First-principles data

With r2SCAN, we obtain for tetragonal MoAlSb (space group I4mm) a states at the Fermi level per eV per atom of its element (Mo 4d) of 0.20, a states at the Fermi level per eV per atom of its element (Al 3p) of 0.036, a states at the Fermi level per eV per atom of its element (Sb 5s) of 0.001 and a states at the Fermi level per eV per atom of its element (Sb 5p) of 0.032.

Calculations on trigonal AgV3O8 (space group P-3m1) with r2SCAN yield an energy above hull of 102 meV/atom, a cohesive energy of 5.43 eV/atom and a density of 3.96 g/cm³.